Simulation summary

crystal  space group  method  E_form [eV atom⁻¹]
TaLi2NaSi4O12  P21  r2SCAN meta-GGA  -2.9
Tc2LaBa3O9  P63/mmc  r2SCAN meta-GGA  -2.7
Ni3Pd3Ge2Si  P-62m  DFT (PBEsol)  -0.6
AlTi2  P63/mmc  MACE-MPA-0 (machine-learned potential)  -0.3